Formula & Symmetry & Method & Result \\
\hline
Ti2VTe4 & C2/m & r²SCAN+rVV10 & C46 5.5 GPa \\
La2Zn3Sn3 & Pmmm & r2SCAN & C44 25.2 GPa; C55 35.1 GPa; C66 36.4 GPa \\
La3RhAg2In3 & P-62m & r2SCAN & C11 90.0 GPa; C12 49.7 GPa; C13 57.9 GPa; C33 94.1 GPa; C44 28.5 GPa \\
Fe3Cr2Sb(PO4)6 & P1 & r²SCAN+U & C11 189 GPa; C12 121 GPa; C13 94.0 GPa; C22 204 GPa; C23 104 GPa; C33 200 GPa \\